Computed values

With r2SCAN+rVV10, we obtain for P₈Cl in No. 12 an enthalpy of formation of -0.1 eV per atom.
Calculations on sulvanite-type copper vanadium telluride in No. 215 with DFT-r2SCAN yield an enthalpy of formation of -0.3 eV per atom.
Calculations on BaPtP in No. 198 with DFT-r2SCAN yield an enthalpy of formation of -1.3 eV per atom.
Calculations on LuOs₂Ge₂ in No. 139 with DFT-r2SCAN yield an enthalpy of formation of -0.4 eV per atom.
Calculations on CsAlSi₂O₆ in No. 20 with DFT-r2SCAN yield an enthalpy of formation of -3.0 eV per atom.
Calculations on LiMgRh in No. 216 with r2SCAN+rVV10 yield an enthalpy of formation of 0.2 eV per atom.
Calculations on Cs2SnICl3 in Cm with r2SCAN+rVV10 yield an enthalpy of formation of -1.7 eV per atom.
With DFT-r2SCAN, we obtain for delafossite LuAgO₂ an enthalpy of formation of -2.5 eV per atom.
With DFT-PBE, we obtain for vanadium(IV) oxide in No. 227 an enthalpy of formation of -2.4 eV per atom. In the lab, VO2 (α) shows a formation enthalpy of -713.7 kJ/mol (298 K).
Calculations on HfNb₄SnC₄ in No. 160 with DFT-PBEsol yield an enthalpy of formation of -0.6 eV per atom.
With DFT-PBE, we obtain for InGaSc2O6 in Cm an enthalpy of formation of -2.5 eV per atom.
Calculations on YAlN₂ in No. 156 with r2SCAN+rVV10 yield an enthalpy of formation of -1.5 eV per atom.
Calculations on delta-Pd2Al3 in P-3m1 with PET-OMat-S (machine-learned potential) yield an enthalpy of formation of -0.8 eV per atom.
With PET-OMat-S (machine-learned potential), we obtain for LaAl₂Ge₂ in No. 164 an enthalpy of formation of -0.5 eV per atom.
With DFT (LDA), we obtain for PbCdSeS in No. 160 an enthalpy of formation of -0.5 eV per atom.
Calculations on BaHgSn in P63/mmc with r2SCAN+rVV10 yield an enthalpy of formation of -0.7 eV per atom.
With r2SCAN+rVV10, we obtain for Cs₂K₂AuBi in No. 187 an enthalpy of formation of -0.4 eV per atom.
With DFT-PBEsol, we obtain for NaLi2Co3O6 in C2/m an enthalpy of formation of -1.5 eV per atom.
With r2SCAN+rVV10, we obtain for diboron trioxide in No. 5 an enthalpy of formation of -2.5 eV per atom. Experiment gives B2O3 (phase not stated) a formation enthalpy of -1273.5 kJ/mol (298.15 K).
With r2SCAN+rVV10, we obtain for rubidium hexahydroxostannate(IV) in No. 148 an enthalpy of formation of -1.5 eV per atom.
Calculations on potassium tetrafluoropalladate(II) in No. 123 with DFT-r2SCAN yield an enthalpy of formation of -2.4 eV per atom.
Calculations on MnCo₃N in No. 221 with DFT-r2SCAN yield an enthalpy of formation of -0.1 eV per atom.
Calculations on CsNbBr₃ in No. 194 with DFT-PBE yield an enthalpy of formation of -1.1 eV per atom.
Calculations on palladium monosulfide in No. 131 with DFT-PBEsol yield an enthalpy of formation of -0.4 eV per atom. In the lab, PdS (P42/m) shows a formation enthalpy of -75 kJ/mol.
Calculations on ZnGa₆Al in No. 6 with r2SCAN+rVV10 yield an enthalpy of formation of 0.0 eV per atom.
With DFT (LDA), we obtain for SnN₃ in No. 166 an enthalpy of formation of 0.4 eV per atom.
Calculations on NaGeCl₃ in No. 148 with r2SCAN+rVV10 yield an enthalpy of formation of -1.4 eV per atom.
Calculations on KNa₂Ag₂Cl₅ in No. 71 with DFT-r2SCAN yield an enthalpy of formation of -1.5 eV per atom.
With r2SCAN+rVV10, we obtain for Lu₂HfH₂O₄ in No. 137 an enthalpy of formation of -2.9 eV per atom.
Calculations on dichromium pentafluoride in No. 15 with DFT-r2SCAN yield an enthalpy of formation of -2.9 eV per atom.
With r2SCAN+rVV10, we obtain for Sr₂I₃ in No. 186 an enthalpy of formation of -1.7 eV per atom.
With DFT-PBE, we obtain for CsCeCuTe₃ in No. 63 an enthalpy of formation of -1.0 eV per atom.